r²SCAN gives bcc Nb (remark: doubtful) a density of states within about 0.4 eV of the Fermi level of 1.364 states/eV per atom.